Calculated properties

r²SCAN+rVV10 run on non-crystalline Si₀.₃₇Hf₀.₃₆Al₀.₂₇O₁.₈₆ (remark: a learned potential made the glass) finished: density = 5.103 g/cm³, Young's modulus = 100.795 GPa, mean coordination of the cations = 4.827, mean bond length = 1.883 Å, formation energy = -3.277 eV/atom
r2SCAN run on La6AuIn5 (space group Immm) finished: magnetisation = 0.038 T, spin polarisation at Fermi level = 2 %
r²SCAN+rVV10 run on R-3c Al2O3(01-12) on Ia-3 Sc2O3(100) finished: work of separation = 1.57 J/m², shortest distance across = 1.76 Å, interface dipole = 0.657 eV
r2SCAN run on Ti₄Fe₃Rh (space group P4/mmm) finished: formation energy = -0.39 eV per atom
HSE06 run on Ag2NiF6 (space group P42/mnm) finished: computed least direct gap = 1.64 eV
HSE06+BSE run on ZnVPO6 (space group Cm) finished: binding energy of the lowest direct exciton = 1.559 eV, energy of the lowest bright exciton = 3.157 eV
r²SCAN shifted to the HSE06 gap run on CuMgP₂O₇ (space group C2) finished: refractive index at 589 nm (at 31° from a) = 1.63, refractive index at 589 nm (along b) = 1.73, refractive index at 589 nm (at 47° from c) = 1.74
r²SCAN+U run on Fe₄Ti₂O₉(102) (space group P1), on: anion finished: adsorption energy of H on an anion = -1.11 eV
r2SCAN run on LaMg₂In₂ (space group I4/mmm) finished: volume = 26.6 Å³ per atom
r2SCAN run on Ca2PdPtSn4 (space group Amm2), (100) surface, ending in half a plane of CaPd over Sn finished: work function = 3.12 eV
r2SCAN run on Mg2WO5 (space group Cmcm), (100) surface, ending in Mg2WO5 over Mg2WO5, from the bulk band edges finished: surface electron affinity = 4.21 eV
r2SCAN run on ordered Hf₀.₇₅Ti₀.₂₅V₂ (space group Cm) finished: resistivity times mean free path along worst axis = 24.8 ×10⁻¹⁶ Ω m², spin polarisation of current = -1 %